When KAgF5 (C2/m) is calculated with DFT-r2SCAN, the E_above_hull is 4 meV per atom, the energy of cohesion is 2.84 eV/atom, the electronic DOS g(E_F) is 0.07 per eV per atom, the bare Sommerfeld coefficient is 1.19 mJ/(mol K²) and the crystallographic density D_x is 3.90 g/cc.
We ran DFT-r2SCAN on Sr6Zn5Ga (Cmmm) and found that its E_above_hull is 46 meV per atom, its energy of cohesion is 1.95 eV/atom, its electronic DOS g(E_F) is 0.66 per eV per atom, its bare Sommerfeld coefficient is 18.6 mJ/(mol K²) and its crystallographic density D_x is 4.35 g/cc.
We ran DFT-r2SCAN on ScPt2ZnGa2 (P-3m1) and found that its E_above_hull is 75 meV per atom, its energy of cohesion is 4.56 eV/atom, its electronic DOS g(E_F) is 0.41 per eV per atom, its bare Sommerfeld coefficient is 5.76 mJ/(mol K²), its crystallographic density D_x is 11.01 g/cc and its formation energy per atom including spin-orbit coupling is -0.785 eV/atom.
We ran PBEsol+DMFT on Zr2TiIr2In3 (Amm2) and found that its Sommerfeld coefficient is 7.248 mJ/(mol K²).
When V6FeIr (Amm2) is calculated with DFT-r2SCAN, the E_above_hull is 52 meV per atom, the energy of cohesion is 5.25 eV/atom, the electronic DOS g(E_F) is 0.59 per eV per atom, the bare Sommerfeld coefficient is 11.20 mJ/(mol K²), the crystallographic density D_x is 8.85 g/cc and the formation energy per atom including spin-orbit coupling is -0.276 eV/atom.
We ran DFT-r2SCAN on Ta4Ge2C (Pbam) and found that its E_above_hull is 55 meV per atom, its energy of cohesion is 7.19 eV/atom, its electronic DOS g(E_F) is 0.37 per eV per atom, its bare Sommerfeld coefficient is 6.02 mJ/(mol K²), its crystallographic density D_x is 13.36 g/cc and its formation energy per atom including spin-orbit coupling is -0.463 eV/atom.
We ran DFT-r2SCAN on HfNiSi (Pnma) and found that its E_above_hull is 0.0 meV per atom, its energy of cohesion is 6.14 eV/atom, its electronic DOS g(E_F) is 0.12 per eV per atom, its bare Sommerfeld coefficient is 0.87 mJ/(mol K²), its crystallographic density D_x is 10.18 g/cc and its formation energy per atom including spin-orbit coupling is -0.912 eV/atom.
When Nb8Mo (I4/mmm) is calculated with PBEsol+DMFT, the Sommerfeld coefficient is 30.573 mJ/(mol K²).